Calculated properties

L10 NiZn was studied in PBEsol, where its resistivity–mean free path product in the basal plane equals 13.09 10⁻¹⁶ Ω m² and its c-axis resistivity scaling figure of merit (ρ_0λ) equals 6.346 10⁻¹⁶ Ω m².

Within r²SCAN+U, Sr2TaVO6 (P4/mbm) is found to have a net magnetic moment μ of 0.00 μB per atom.

Within r²SCAN+rVV10, cubic Rb2GeF6 (Fm-3m) is found to have a net magnetic moment μ of 0.00 μB per atom.

Within r2SCAN, barium lead tin oxide (Ba2PbSnO6) (#225) is found to have an E_form of -2.18 eV atom⁻¹.

titanium tantalum carbide (TiTaC2) (#166) was studied in PBEsol, where its Debye temperature from elastic constants equals 707.3 K.

the Y-Ni-Rh-Pb compound Y3Ni2Rh2Pb13 (#208) was studied in r2SCAN, where its calculated E_gap equals 0.00 eV.

full-Heusler NbFe2Al was studied in PBEsol, where its K_0 equals 229 GPa.

Within r2SCAN, sodium cobalt phosphide (NaCo2P2) (#139) is found to have a r2SCAN electron-phonon resistivity at 300 K in the lowest-resistivity direction of 14.97 μΩ-cm, a maximum-to-minimum directional resistivity ratio from the r²SCAN functional of 5.94, a r2SCAN electron-phonon resistivity at 77 K in the Ziman approximation of 2.50 μΩ-cm, a phonon-limited temperature coefficient of resistivity α (r2SCAN, 300 K) of 0.39 % per K, a Drude transport lifetime τ_tr at T = 300 K of 18.6 fs and a plasma energy ħω_p (r2SCAN) of 3.57 eV.